r2SCAN+SOC predicts that VMn2Ir (space group #225) has a V orbital magnetic moment (spin quantization axis along a) of -0.003 Bohr magnetons, a Mn orbital magnetic moment (spin quantization axis along a) of 0.046 Bohr magnetons and an Ir orbital magnetic moment (spin quantization axis along a) of -0.051 Bohr magnetons. r²SCAN predicts that a (110)-oriented AuBe12 surface (space group #139) (terminated by a half layer of Be over 2 Be and 2 Be) has a surface energy σ of 1.67 J m⁻². HSE gives La2MgSnC (space group P4/mmm) a calculated band gap E_g of 0.00 eV. r2SCAN+rVV10 predicts that C14H10MnN6Ni (space group C2/m) (remark: has imaginary modes; without LO-TO splitting) has a top zone-centre optical mode of 3195 1/cm. r²SCAN predicts that Ag4SnP10 (space group #160) has a real part ε_1 of the complex permittivity for 633 nm light of 14 and a dielectric loss factor ε″ at 633 nm wavelength of 6.5. HSE predicts that the (101) surface of BaLaCuS3 (space group Pnma) (ending in Cu over S and S, from the bulk band edges) has an E_vac − E_CBM of 3.12 eV. r²SCAN gives Rb3Sr2BiO6 (space group C2/m) an energy above the ground-state hull of 0.0 meV/atom, an E_coh of 4.04 eV per atom, a mass density of 5.54 g cm⁻³ and an energy of formation including the spin-orbit interaction of -1.909 eV per atom. r²SCAN predicts that Ti5Te4 (space group #87) has a solar absorptance of a flat surface of 55 %, a light transmittance τ_v of a layer of thickness 10 nm under daylight illumination of 40 %, a localised surface plasmon Q factor (−ε_1/ε_2) for 633 nm light of 0.00, a reflectivity R(λ = 633 nm) of 47 %, a mean interband contribution to Im ε between 800 and 2500 nm of 20.8 and a volume-normalized absorption cross-section of a small spherical particle in water, averaged over λ = 700–1350 nm of 5.4 μm² per μm³. r²SCAN predicts that La2Nb2O5S2 (space group I4/mmm) has a shear elastic modulus of 54.8 GPa, an elastic modulus of 144 GPa, a Poisson's ratio of 0.32, a mass density of 5.34 g cm⁻³, an incompressibility K of 128 GPa and an A^U of 0.95. MACE-MPA-0 (machine-learned potential) gives a neutral gold-on-scandium antisite (8-fold site) in Sc3Pt2Au (space group #123) (supercell size: 24 atoms, reference: pure elements) a formation energy of 1.41 eV. r²SCAN gives the 155Gd Mössbauer spectrum of monoclinic KGdW2O8 a gadolinium isomer shift δ_IS (rel. to source in SmPd3 matrix) of 0.56 mm/s, a Gd Mössbauer quadrupole coupling constant e²qQ of 5.43 mm/s, an EFG V_zz (Gd) of 12.3 ×10²¹ V/m² and a Gd quadrupolar asymmetry parameter η_Q of 0.20. r²SCAN predicts that Sc6Ge2BiTe3 (space group C2/m) has a Te 5p orbital occupancy per atom of 4.7 and a Te 5p-band center vs. E_F (occupied states) of -3.90 eV.